Computed values

SrRh6SiAs3 in P-6m2 was studied in DFT (r2SCAN), where its density of states at the Fermi level equals 0.43 per eV per atom.